First-principles data

According to r²SCAN, Pd5Pt5Cu2 [C2/m, #12] has an electronic density of states N(E_F) with SO coupling of 1.24 per eV per atom.

According to HSE, the (331) facet of TaRhSn [F-43m, #216] (top layer Ta, then Rh, from the bulk band edges) has a surface ionisation energy of 4.6 eV.

According to r²SCAN, Ba2Ta2TeO10 [Pbca, #61] has a c-axis electron effective mass of 0.81 m_0, an electron effective mass along [100] of 1.3 m_0 and a b-axis electron effective mass of 9.8 m_0.

According to r²SCAN, ordered HgSe0.375Te0.625 [P3m1, #156] has a crystal density of 7.731 g cm⁻³, an average nearest-neighbour interatomic distance of 2.752 angstrom, an a of 4.544 angstrom, a lattice constant c of 29.78 angstrom and a ⟨d⟩ from the Hg site to its 4 NNs of 2.787 angstrom.

At the WC level, CsKHfF6 [P312] (remark: doubtful: it includes the strain energy of another functional's geometry) shows a ΔE_f of -3.5 eV/atom.

At the r²SCAN level, SrCaAl2Si2 [P-3m1, #164] shows an ε_1 at 633 nm of 8.7 and an imaginary part of the dielectric function at 633 nm of 4.7.

According to r²SCAN, Y6MgZn5 [Immm, #71] has a modulus of elasticity in shear of 35.0 GPa, a modulus of elasticity of 88.1 GPa, a Poisson's coefficient ν of 0.26, a crystal density of 5.25 g cm⁻³, an inverse volume compressibility of 60.7 GPa and a Ranganathan–Ostoja-Starzewski anisotropy index of 0.60.

According to r²SCAN, Pt6GaSb [P4/mmm] has an elastic stiffness C11 of 284 GPa, an elastic stiffness C12 of 194 GPa, an elastic stiffness C13 of 195 GPa, an elastic stiffness C33 of 280 GPa, an elastic stiffness C44 of 66.5 GPa and an elastic stiffness C66 of 61.3 GPa.

At the r2SCAN+rVV10 with HSE06 band edges level, MgF2 (100) on a NbBO4 (110) substrate, fit 2 shows a hole barrier from MgF2 into NbBO4 of -2.63 eV and an electron barrier from NbBO4 into MgF2 of 2.69 eV.

According to r²SCAN, Ca2Au3In [Fmmm] has a plasma energy of 4.92 eV, a Fermi velocity v_F (rms) of 6.85 ×10⁵ m/s, a resistivity–mean free path product (ρλ) of 16.0 ×10⁻¹⁶ Ω m², a lowest plasma frequency ω_p of 4.79 eV, a maximum Drude plasma frequency of 5.04 eV and a ρλ along the most favorable axis of 15.3 ×10⁻¹⁶ Ω m².

According to r2SCAN+rVV10, IrV2S6 [P-1, #2] has an elastic stiffness C45 of 1.0 GPa, an elastic stiffness C46 of -0.1 GPa and an elastic stiffness C56 of -21.1 GPa.

At the r²SCAN level, SrLaPdAg [Amm2, #38] shows a ρλ along the worst axis of 19.3 ×10⁻¹⁶ Ω m².

According to r²SCAN, ZrAuZn11 [C2/m, #12] has an interband contribution to ε_2 at 3 eV of 27 and an interband contribution to ε_2 at 5 eV of 5.4.

At the r²SCAN level, Pt6Zn8Al [R-3, #148] shows a 400–700 nm absorption cross section per volume of a sphere in water in the small-particle limit of 23 μm²/μm³ and a 700–1350 nm absorption cross section per volume of a sphere in water in the small-particle limit of 3.1 μm²/μm³.

According to dielectric-dependent PBE0, a-Hf0.5Ti0.5O1.71N0.19 in contact with Ga2AsSb (remark: a learned potential made the glass; this method failed its lab check) has a computed band-gap energy of the gate insulator of 4.304 eV.

According to r²SCAN, Ba2PdH6 [Cmce, #64] has a distance between the nearest palladium and hydrogen atoms of 1.66 angstrom and a distance between the nearest barium and hydrogen atoms of 2.63 angstrom.

At the r²SCAN level, Mg2AuBi [P4/mmm] shows a 400–700 nm absorption cross section per volume of a sphere in water in the small-particle limit of 16 μm²/μm³ and a 700–1350 nm absorption cross section per volume of a sphere in water in the small-particle limit of 1.9 μm²/μm³.

According to HSE, Cs2Ca2Si3O9 [Pc, #7] has a computed energy band gap of 6.0 eV.

At the HSE level, Ta3NbPd4 [I4/mmm] shows a computed energy band gap of 0.0 eV.

At the HSE level, Zn3Al5SiSb3Te4 [Pm, #6] shows a computed E_g (direct) of 1.75 eV.

According to r²SCAN, the (112) surface of TiCrAl6 [P4/mmm] (ending in TiCrAl6 over TiCrAl6) has a surface formation energy of 1.4 J/m2.

At the r²SCAN level, Nb6InSn [Pm-3, #200] shows a bandgap calculated with spin–orbit coupling (SOC) of 0.00 eV.

According to r2SCAN with HSE06 band edges, N on O's site in high-temperature clinoenstatite (MgSiO3) [C2/c] (site 8f at 0.15 0.47 0.88) has a charge-state transition level (+/0) referenced to the VBM of 0.95 eV, a charge-state transition level (+/0) under the CBM of 5.63 eV, a charge-state transition level (0/−) referenced to the VBM of 2.78 eV and a charge-state transition level (0/−) under the CBM of 3.80 eV.

According to r²SCAN, dilute-limit Al incorporation in alpha-Nb2C [Pnma, #62] (remark: it replaces Nb; with a chemical potential of -0.29 eV for the replaced atom) has a solution enthalpy referenced to the pure solute element of 1.25 eV.

At the r²SCAN level, Ti4SiC2As [P-6m2] shows a modulus of elasticity in shear of 116 GPa, a modulus of elasticity of 285 GPa, a Poisson's coefficient ν of 0.23, a crystal density of 5.05 g cm⁻³, an inverse volume compressibility of 174 GPa and a Ranganathan–Ostoja-Starzewski anisotropy index of 0.26.

At the r2SCAN+rVV10 level, In2O3 (100) grown on hexagonal CdSe (11-20) shows a minimum distance across the interface d_min of 2.14 angstrom.

At the r2SCAN+rVV10 level, C10H11Cl5N2Re [P21/m, #11] shows a Re-projected spin moment magnitude from a calculation with spin-orbit coupling of 1.51 Bohr magnetons.

At the r2SCAN+rVV10 level, AgMg2AlSe4 [I-42m, #121] shows a volume per atom of 25 A^3/atom.

According to r²SCAN, Rh4Si5 [P21/m] has a rhodium 4d density of states at the Fermi energy per eV per rhodium atom of 0.13 and a silicon 3p density of states at the Fermi energy per eV per silicon atom of 0.097.

According to r²SCAN, RbK2Zn2F7 [I4/mmm] has a ΔE_f of -2.9 eV/atom.

According to WC, the (110) facet of B2 LaAg (10.6 Å film) (remark: doubtful: it includes the strain energy of another functional's geometry) has a surface formation energy of 0.8 J/m2.

According to r²SCAN, BaCaMgTe3 [Cmcm, #63] (-1.5% biaxial strain in the (100) plane) has a frequency of the lowest Γ-point optical mode (negative values denote imaginary frequencies) of 28.29 cm⁻¹, an ε_∞ (isotropic average) of 5.871 and a zero-frequency electronic refractive index (directional average) of 2.423.